Calculated properties

With r²SCAN+U, we obtain for Ca2CrMoO6 in P21/c a highest spin moment in any atom-centred sphere of 2.37 μB and an energy of the lowest competing magnetic order relative to the lowest altermagnetic order of -4.3 meV per magnetic atom. With DFT (r2SCAN), we obtain for Y6MnSi2S14 in P3, no. 143 a highest spin moment in any atom-centred sphere of 4.25 μB. With DFT (r2SCAN), we obtain for Ti2PtIn in P4/mmm, no. 123 a highest spin moment in any atom-centred sphere of 0.75 μB and an energy of the lowest competing magnetic order relative to the lowest altermagnetic order of -96 meV per magnetic atom. With r²SCAN+U, we obtain for MgInCrO4 in P4_122, no. 91 a highest spin moment in any atom-centred sphere of 2.46 μB and an energy of the lowest competing magnetic order relative to the lowest altermagnetic order of -1.4 meV per magnetic atom. With DFT (r2SCAN), we obtain for La2FeN3 in C2/c, no. 15 a highest spin moment in any atom-centred sphere of 2.92 μB and an energy of the lowest competing magnetic order relative to the lowest altermagnetic order of -11 meV per magnetic atom. Calculations on Tl2Cu3(SeO3)4 in P-1 with r²SCAN+U yield a highest spin moment in any atom-centred sphere of 0.73 μB. Calculations on Ti2Fe2Cu2GaAl in P-4m2, no. 115 with DFT (r2SCAN) yield a highest spin moment in any atom-centred sphere of 1.93 μB and an energy of the lowest competing magnetic order relative to the lowest altermagnetic order of -1.3 meV per magnetic atom. With r²SCAN+U, we obtain for NaZnMoF6 in P-31c, no. 163 a highest spin moment in any atom-centred sphere of 1.76 μB. With r²SCAN+U, we obtain for MgNi4O8 in R-3m, no. 166 a highest spin moment in any atom-centred sphere of 1.70 μB. Calculations on V7Cr in I4/mmm, no. 139 with DFT (r2SCAN) yield a highest spin moment in any atom-centred sphere of 0.53 μB. Calculations on AgFeF4 in Pmna, no. 53 with r²SCAN+U yield a highest spin moment in any atom-centred sphere of 4.02 μB, an average spin splitting within 1 eV below the valence band maximum of 0.035 eV, an average spin splitting within 1 eV above the conduction band minimum of 0.009 eV and an energy of the lowest competing magnetic order relative to the lowest altermagnetic order of 0.2 meV per magnetic atom. Calculations on BaCoSbO5 in C2/c, no. 15 with r²SCAN+U yield a highest spin moment in any atom-centred sphere of 2.85 μB. Calculations on HfMn2Pt8 in C2/m, no. 12 with DFT (r2SCAN) yield a highest spin moment in any atom-centred sphere of 4.03 μB. With DFT (r2SCAN), we obtain for Mn3Se2S2 in P-1, no. 2 a highest spin moment in any atom-centred sphere of 4.09 μB. Calculations on Cs2VBr4F2 in C2/m, no. 12 with r²SCAN+U+rVV10 yield a highest spin moment in any atom-centred sphere of 0.76 μB. Calculations on V12Sn3Bi in Pmmm with DFT (r2SCAN) yield a highest spin moment in any atom-centred sphere of 0.98 μB. Calculations on Hf4Co2In5 in P2/m, no. 10 with DFT (r2SCAN) yield a highest spin moment in any atom-centred sphere of 0.92 μB. With DFT (r2SCAN), we obtain for VCrRh6 in P4/mmm, no. 123 a highest spin moment in any atom-centred sphere of 2.78 μB. With DFT (r2SCAN), we obtain for Ag2V3TeS6 in Amm2, no. 38 a highest spin moment in any atom-centred sphere of 0.73 μB. With DFT (r2SCAN), we obtain for Y3BiRu4O14 in R-3m, no. 166 a highest spin moment in any atom-centred sphere of 1.18 μB. Calculations on ZrTi2Sb in Cmcm, no. 63 with DFT (r2SCAN) yield a highest spin moment in any atom-centred sphere of 0.71 μB. With r²SCAN+U, we obtain for SrNiP2O7 in P2_1/c, no. 14 a highest spin moment in any atom-centred sphere of 1.71 μB and an energy of the lowest competing magnetic order relative to the lowest altermagnetic order of -0.2 meV per magnetic atom. Calculations on MnAl4 in Cm, no. 8 with DFT (r2SCAN) yield a highest spin moment in any atom-centred sphere of 2.25 μB. Calculations on UIr2Ge2 in P4/nmm, no. 129 with DFT (r2SCAN) yield a highest spin moment in any atom-centred sphere of 2.34 μB. With r²SCAN+U+rVV10, we obtain for FeBrF3 in P2_1, no. 4 a highest spin moment in any atom-centred sphere of 3.83 μB and an energy of the lowest competing magnetic order relative to the lowest altermagnetic order of -3.7 meV per magnetic atom. Calculations on Ag2IrCl2F4 in P-1, no. 2 with DFT (r2SCAN) yield a highest spin moment in any atom-centred sphere of 0.50 μB. With DFT (r2SCAN), we obtain for Ti3NiPt2Ga2Al in Amm2, no. 38 a highest spin moment in any atom-centred sphere of 0.40 μB. With DFT (r2SCAN), we obtain for La3FeGa3Ge2 in P-62m, no. 189 a highest spin moment in any atom-centred sphere of 2.49 μB. Calculations on MnAu4Zn7 in P-1, no. 2 with DFT (r2SCAN) yield a highest spin moment in any atom-centred sphere of 3.88 μB. Calculations on CuIrTaO6 in Pc, no. 7 with r²SCAN+U yield a highest spin moment in any atom-centred sphere of 0.71 μB and an energy of the lowest competing magnetic order relative to the lowest altermagnetic order of -6.6 meV per magnetic atom. Calculations on YMnFeP2 in I-4m2, no. 119 with DFT (r2SCAN) yield a highest spin moment in any atom-centred sphere of 2.65 μB. Calculations on Y6ScIn in P4/mmm with DFT (r2SCAN) yield a highest spin moment in any atom-centred sphere of 0.41 μB.